Computed values

According to r2SCAN+U, Ca4FeAl5Si6O24(OH)2 (#6) has an energy above hull of 2 meV/atom and a density of 3.41 g/cm³.

According to r2SCAN, fluorite-type terbium dihydride has an electrons per atom (filled shells, Tb 5d) of 2.1, a band centre from the Fermi level (filled shells, Tb 5d) of -3.14 eV, an electrons per atom (filled shells, H 1s) of 1.2 and a band centre from the Fermi level (filled shells, H 1s) of -4.96 eV.

At the r2SCAN level, SnSbF5 (#9) shows an electrons per atom (filled shells, Sb 5p) of 1.2, a band centre from the valence band top (filled shells, Sb 5p) of -4.16 eV, an electrons per atom (filled shells, F 2p) of 5.6 and a band centre from the valence band top (filled shells, F 2p) of -3.89 eV.

According to r2SCAN, titanium monotelluride (TiTe) (#62) has a lowest optical phonon at the zone centre (negative if imaginary) of 77.68 cm⁻¹.

At the r2SCAN+rVV10 level, MgSb (magnesium antimonide) (#61) shows a mean phonon frequency (Mg) of 202 cm-1 and a mean phonon frequency (Sb) of 105 cm-1.

At the r2SCAN+rVV10 level, BiOF(001) [P4/nmm] on top of TiCoSb(100) [F-43m] shows a work of separation of 1.02 J/m², a shortest distance across of 2.05 Å and an interface dipole of -0.10 eV.

According to PBE+U, CaNiAl3O7 (calcium nickel aluminum oxide) (#67) has a volume of 12.6 Å³ per atom.

At the r2SCAN with hybrid band edges level, an a-Hf0.7Ga0.3O1.85/4H-SiC stack (remark: a learned potential made the glass; this method failed a lab check: barrier for electrons) shows an electron barrier of 0.726 eV.

At the r2SCAN+U+rVV10 level, RbSn2VBr8 (P-1) shows a mean spins with what they induce (V) of 2 μB.

According to r2SCAN, ZrPd (Pmma) has a plasma frequency of 5.30 eV, a rms Fermi velocity of 4.67 ×10⁵ m/s, a resistivity times mean free path of 8.71 ×10⁻¹⁶ Ω m², a lowest plasma frequency of 4.73 eV, a highest plasma frequency of 6.17 eV and a resistivity times mean free path along best axis of 6.60 ×10⁻¹⁶ Ω m².

According to r2SCAN+rVV10, La6P3TeSe2 (#12) has a bulk modulus of 74 GPa.

At the r2SCAN level, Sc2FeSn2 (C2/m) shows a sizes of spin moments (with spin-orbit coupling, Fe) of 2.55 μB.

According to r2SCAN, a (100)-oriented surface of La-Zn-Al compound La2ZnAl (#123) (half a plane of ZnAl termination above 2 La) has a surface energy of 1.10 J/m².

According to HSE06, Cs3Li2AlAs2Te (#67) has a theoretical least direct gap of 2.33 eV and a theoretical band gap with spin-orbit coupling of 2.12 eV.

At the r2SCAN level, AgBS2 (#4) shows a vibrational free energy (50 K) of 55 meV/atom, a vibrational free energy (100 K) of 51 meV/atom, a vibrational free energy (200 K) of 32 meV/atom, a vibrational free energy (298 K) of 5 meV/atom, a vibrational free energy (600 K) of -115 meV/atom and a vibrational free energy (1000 K) of -330 meV/atom.

At the r2SCAN shifted to the HSE06 gap level, BiIrS (P213) shows a direct absorption at 589 nm of 15 per μm and an efficiency of an ideal solar cell 0.5 μm thick by direct absorption of 20.8 %.